DFT results

Co2Ga2Ir2RuZn (P4mm) by HSE06 hybrid DFT => unit-cell volume 106.8 Å³, number of formula units Z 1